Computed values

At the PBEsol level, W2Al3 (I4/mmm) shows a volume of the conventional unit cell (Z = 2) of 152.1 Å³ and a volume per atom of 15.21 Å³.
According to r2SCAN+D3, Na2Ti2As2O (I4/mmm) has a unit cell volume (Z = 2) of 245.4 Å³ and a volume per atom of 17.53 Å³.
According to SevenNet-l3i5 (machine-learned potential), RuCoAg2 (Fm-3m) has a conventional cell volume of 246.8 Å³ and a number of formula units Z of 4.
According to LAK, 312 MAX phase Ti3C2Ge has a volume of the unit cell (Z = 2) of 151.3 Å³.
According to r2SCAN, K2Ca2SbBi (P4mm) has a conventional cell volume of 239.7 Å³ and a number of atoms in the cell of 6.
According to MACE-MPA-0 (machine-learned potential), Hf3AlC2 MAX phase (P6_3/mmc) has a volume of the unit cell (12 atoms) of 183.3 Å³ and a volume per atom of 15.28 Å³.
At the Stillinger-Weber (force field) level, Cd2Zn2Se3Te (R3m) shows a unit cell volume (hexagonal axes) of 637.8 Å³ and a number of formula units Z of 3.
According to revPBE, Pt2In3Ga (P-4m2) has a unit-cell volume of 133.7 Å³ and a number of atoms in the cell of 6.